| crystal | symmetry | system | method | remark | result |
|---|---|---|---|---|---|
| SrZn₂(AsO₄)₂ | P2₁/c | manganese on the zinc site, crystallographic site 4e at (0.43, 0.07, 0.72), synthesis conditions most favoring the defect | r2SCAN with HSE06 band edges | further charges may be stable | E_form at the VBM (q = +3) -2.75 eV; E_form at the VBM (q = +2) -3.29 eV; E_form at the VBM (q = +1) -2.23 eV; E_form at the VBM (q = 0) 2.04 eV; E_form at the VBM (q = -1) 4.59 eV |
| ordered Sr₀.₅Ca₀.₅Sb₂ | Pm | - | r2SCAN+rVV10 | - | PDOS(EF) of strontium 4d orbitals per eV per atom of Sr 0.067; PDOS(EF) of calcium 3d orbitals per eV per atom of Ca 0.079; PDOS(EF) of antimony 5s orbitals per eV per atom of Sb 0.017; PDOS(EF) of antimony 5p orbitals per eV per atom of Sb 0.13 |
| V₆C₅(0001)/Al₅C₃N(0001) junction | - | - | r2SCAN+rVV10 | this method failed a lab check: work of separation | ideal work of separation 2.16 J/m² |
| VMoO₅ | P4/n | germanium on the oxygen site (2-fold site), site fraction 1/20 | DFT-LDA | doubtful: it includes the strain energy of another functional's geometry | substitution energy E_sub 5.1 eV |
| Ag₃SiS₄ | I-42m | - | r2SCAN meta-GGA | - | EFG tensor eigenvalue Vzz for Si 0.04 ×10²¹ V/m²; EFG tensor eigenvalue Vzz for S 7.59 ×10²¹ V/m²; ηQ(S) 0.13; magnitude of the S quadrupole coupling constant 12.7 MHz; highest zero-field quadrupole resonance frequency of the S nuclei 6.39 MHz |
| CsBa2Br5 | P21/c | - | HSE06 hybrid DFT | - | calculated direct gap Eg^dir 5.63 eV; calculated fundamental gap including spin–orbit effects 5.48 eV; calculated smallest direct gap including spin–orbit coupling (SOC) 5.48 eV |
| CsFe₂Bi₂ | I4/mmm | - | PET-OMat-S (machine-learned potential) | without LO-TO splitting | highest phonon wavenumber at q = 0 (without LO–TO splitting) 191 1/cm |
| WTi3Si2Ge2 | Pmmm | - | HSEsol | - | average DOS within approximately ±0.2 eV of the Fermi level 0.408 states/eV per atom |
| ordered ZnSe₀.₅S₀.₅ | P3m1 | zinc monovacancy, at (0, 0, 0) on Wyckoff site 1a, growth optimized to form this defect | r2SCAN with HSE06 band edges | - | E_form at the VBM (q = +2) 2.25 eV; E_form at the VBM (q = -1) 2.67 eV; E_form at the VBM (q = -2) 3.55 eV |
| Ba₂FePtO₆ | Fm-3m | - | r2SCAN+U | - | bulk modulus B0 163 GPa |
| Sr₆Au₂Ga | Fmmm | - | r2SCAN+rVV10 | - | energy above the convex hull 43 meV per atom; atomization energy per atom 2.93 eV per atom; mass density 5.10 g/cm³; formation enthalpy with spin-orbit coupling -0.448 eV per atom |
| Na2BeSiO4 | P21/c | Be vacancy | HSE06 hybrid DFT | - | (1-/2-) CTL above the VBM 2.24 eV; (1-/2-) CTL below the CBM 4.29 eV |